Simulation summary

Compound & Space group & Functional & Density-of-states mass of the holes in HSE06 [mₑ] & Density-of-states mass of the electrons in HSE06 [mₑ] \\
\hline
lead titanium oxide PbTi$_{3}$O$_{7}$ & P2$_{1}$/m & HSE06 with spin-orbit coupling where it matters, at 300 K & 4.46 & 6.84 \\